crystal	system	theory	surface electron affinity (EA) [eV]
monoclinic InGaO3(100) surface	12.7 Å thin film	r²SCAN	4.5